First-principles data

melt-quenched amorphous Ge21Sb44Te11Se24 (at.%) by r²SCAN+rVV10 (remark: a learned potential made the glass) -> density ρ 5.598 g/cm3, Young's modulus E 29.182 GPa, average atomic coordination 2.940, mean bond length 2.699 Å, formation energy per atom (E_form) -0.003 eV atom⁻¹